## NdCrOS2 in C2/m
r2SCAN results
Curie temperature without 4f moments: 75 K
mean field temperature without 4f moments: 157 K
Curie Weiss temperature without 4f moments: 152 K
magnon bandwidth: 48 meV
spin wave stiffness: 30 meV Å²
exchange stiffness: 0.43 pJ/m